Computed values

Crystal; Symmetry; Theory; Result
tetragonal BeCdGe2P4; I-42m; HSE06; net moment per formula unit 0.00 μB
SrAs2O6; P63/mcm; r²SCAN; total spin moment per formula unit 0.00 μB